| Crystal | Symmetry | Theory | λ_dip (reflectance) [nm] | Reflectance at the dip [%] |
|---|---|---|---|---|
| Al3Ca2Ge | R-3m | r2SCAN | 460 | 54 |